DFT results

When LaY2Ru2 (P4/mbm) is calculated with DFT (r2SCAN), the interband ε2 (3 eV) is 20 and the interband ε2 (5 eV) is 6.0.

When BaPtZn (P63/mmc) is calculated with DFT (r2SCAN), the interband ε2 (0.5 eV) is 20, the interband ε2 (0.75 eV) is 28, the interband ε2 (1 eV) is 24, the interband ε2 (1.25 eV) is 16, the interband ε2 (1.5 eV) is 18 and the interband ε2 (2 eV) is 13.

When NbV3Ga2C2 (P3m1, no. 156) is calculated with DFT (r2SCAN), the interband ε2 (0.5 eV) is 32, the interband ε2 (0.75 eV) is 32, the interband ε2 (1 eV) is 30, the interband ε2 (1.25 eV) is 21, the interband ε2 (1.5 eV) is 18 and the interband ε2 (2 eV) is 20.

We ran DFT (r2SCAN) on BaMg6Ag2 (P4/mmm, no. 123) and found that its interband ε2 (3 eV) is 3.3 and its interband ε2 (5 eV) is 1.4.

We ran r²SCAN+rVV10 on Y2GeSe (I41/amd) and found that its interband ε2 (0.5 eV) is 17, its interband ε2 (0.75 eV) is 16, its interband ε2 (1 eV) is 15, its interband ε2 (1.25 eV) is 14, its interband ε2 (1.5 eV) is 13 and its interband ε2 (2 eV) is 9.4.

When VPt7 (I4/mmm, no. 139) is calculated with DFT (r2SCAN), the interband ε2 (0.5 eV) is 148, the interband ε2 (0.75 eV) is 111, the interband ε2 (1 eV) is 73, the interband ε2 (1.25 eV) is 56, the interband ε2 (1.5 eV) is 46 and the interband ε2 (2 eV) is 26.

When MgAu5Zn2 (Fmm2) is calculated with DFT (r2SCAN), the interband ε2 (0.5 eV) is 84, the interband ε2 (0.75 eV) is 62, the interband ε2 (1 eV) is 31, the interband ε2 (1.25 eV) is 17, the interband ε2 (1.5 eV) is 13 and the interband ε2 (2 eV) is 7.1.

When Ca5Rh2Ag2 (Cmce, no. 64) is calculated with DFT (r2SCAN), the interband ε2 (3 eV) is 8.4 and the interband ε2 (5 eV) is 2.4.

We ran DFT (r2SCAN) on RhAuZn2 (I4/mmm, no. 139) and found that its interband ε2 (0.5 eV) is 20, its interband ε2 (0.75 eV) is 17, its interband ε2 (1 eV) is 15, its interband ε2 (1.25 eV) is 15, its interband ε2 (1.5 eV) is 15 and its interband ε2 (2 eV) is 13.

We ran DFT (r2SCAN) on Ni2PtIn (I4/mmm, no. 139) and found that its interband ε2 (0.5 eV) is 67, its interband ε2 (0.75 eV) is 70, its interband ε2 (1 eV) is 42, its interband ε2 (1.25 eV) is 35, its interband ε2 (1.5 eV) is 31 and its interband ε2 (2 eV) is 17.

We ran DFT (r2SCAN) on Rh2Si (Pnma, no. 62) and found that its interband ε2 (3 eV) is 14 and its interband ε2 (5 eV) is 8.0.

When Pb2P3O10 (Cm) is calculated with DFT (r2SCAN), the interband ε2 (0.5 eV) is 2.4, the interband ε2 (0.75 eV) is 3.2, the interband ε2 (1 eV) is 2.9, the interband ε2 (1.25 eV) is 1.0, the interband ε2 (1.5 eV) is 0.55 and the interband ε2 (2 eV) is 0.93.

When YAuZn4 (P-6m2, no. 187) is calculated with DFT (r2SCAN), the interband ε2 (3 eV) is 17 and the interband ε2 (5 eV) is 7.9.

We ran DFT (r2SCAN) on CeCu6O8Br (Fm-3m, no. 225) and found that its interband ε2 (0.5 eV) is 7.1, its interband ε2 (0.75 eV) is 3.4, its interband ε2 (1 eV) is 3.5, its interband ε2 (1.25 eV) is 4.5, its interband ε2 (1.5 eV) is 5.7 and its interband ε2 (2 eV) is 5.7.

We ran DFT (r2SCAN) on MgAu5Bi (P4/mmm, no. 123) and found that its interband ε2 (0.5 eV) is 165, its interband ε2 (0.75 eV) is 95, its interband ε2 (1 eV) is 46, its interband ε2 (1.25 eV) is 23, its interband ε2 (1.5 eV) is 17 and its interband ε2 (2 eV) is 13.

When Ca2AgZn6 (Fm-3m) is calculated with DFT (r2SCAN), the interband ε2 (0.5 eV) is 125, the interband ε2 (0.75 eV) is 94, the interband ε2 (1 eV) is 58, the interband ε2 (1.25 eV) is 34, the interband ε2 (1.5 eV) is 21 and the interband ε2 (2 eV) is 8.9.